Calculated properties

TiLaO2N (I212121)
functional: r²SCAN
maximum electronic contribution to the Pockels coefficient: 0.76 pm/V

strontium zinc tin fluoride SrZnSnF6 (P312)
functional: r²SCAN
maximum electronic contribution to the Pockels coefficient: 0.32 pm/V

Nb9O21(PO4) (I-4)
functional: r²SCAN
maximum electronic contribution to the Pockels coefficient: 0.16 pm/V